First-principles data

Task: estimate the AMSET without the carriers' screening of phonons (r2SCAN's bands fitted to HSE06's, with spin-orbit coupling) result for Tl4SrTe3 (space group I4/mcm) (temperature: 600, bands: hse06, carriers: holes, doping: 19).
Answer: AMSET-calculated hole mobility μh at 600 K 46 cm2/V·s, hole drift mobility along the second-best axis at T = 600 K from AMSET 41 cm2/V·s, relative contribution of polar optical phonons to hole scattering in the pure crystal at 600 K 99 %, polar optical phonon scattering rate of holes in the pure crystal at 600 K 152.9 per ps, AMSET-calculated mobility at 600 K for a hole concentration of 10¹⁹ cm⁻³ 40 cm2/V·s and σ (p = 10¹⁹ cm⁻³, 600 K, AMSET) 64 S/cm

Task: estimate the AMSET without the carriers' screening of phonons (r2SCAN's bands fitted to HSE06's, with spin-orbit coupling) result for Li2CuSb (space group F-43m) (temperature: 600, bands: hse06, carriers: holes, doping: 19).
Answer: AMSET-calculated hole mobility μh at 600 K 175 cm2/V·s, hole drift mobility along the second-best axis at T = 600 K from AMSET 175 cm2/V·s, relative contribution of polar optical phonons to hole scattering in the pure crystal at 600 K 94 %, polar optical phonon scattering rate of holes in the pure crystal at 600 K 40.2 per ps, AMSET-calculated mobility at 600 K for a hole concentration of 10¹⁹ cm⁻³ 138 cm2/V·s and σ (p = 10¹⁹ cm⁻³, 600 K, AMSET) 222 S/cm